DFT results

Gd2Ta2C3 [R-3m] by r2SCAN+rVV10 => unit-cell volume (hexagonal axes, 21 atoms) 319.4 Å³
Ag2CO3 [P21/m] by PBEsol (remark: doubtful: it relaxed to a cell whose proportions differ from the given one's by over 8%) => conventional cell volume 147.7 Å³, number of formula units Z 2
TiMoN2 [P-6] by PET-OMAD-S (machine-learned potential) => conventional cell volume (12 atoms) 123.7 Å³, volume per atom 10.31 Å³
KCaP [P4/nmm] by r2SCAN => volume of the unit cell 188.3 Å³, number of atoms in the cell 6
CsKSnCl6 [F-43m] by MS2 => cell volume V (36 atoms) 1092 Å³
Sc3Se4 [C2/m] by r2SCAN+rVV10 => volume of the conventional unit cell 315.8 Å³, number of formula units Z 2
chalcopyrite AgGaS2 by HSE06 => unit cell volume (16 atoms) 347.3 Å³, volume per atom 21.71 Å³
AlCl3 [C2/m] by MS2 => unit cell volume 386.4 Å³, number of atoms in the cell 16
SnPtS4 [C2/m] by r2SCAN+rVV10 => unit-cell volume (12 atoms) 251.3 Å³
AlSiO3 [P-31m] by SevenNet-0 (machine-learned potential) => cell volume V 113.2 Å³, number of atoms in the cell 10
LiNi3O6 [R3] by r2SCAN+U => conventional cell volume (hexagonal axes) 260.7 Å³, number of atoms in the cell 30, volume per atom 8.690 Å³
Ba3BiCrO3 [P63/m] by r2SCAN => unit-cell volume (Z = 2) 396.0 Å³, volume per atom 24.75 Å³